Calculated properties

Pt2Se3Te (P3m1) by HSE06+D3(BJ) -> volume of the conventional unit cell (6 atoms) 119.7 Å³
WRuNi₂Ge₂ (P4mm) by r²SCAN -> unit cell volume (Z = 1) 79.78 Å³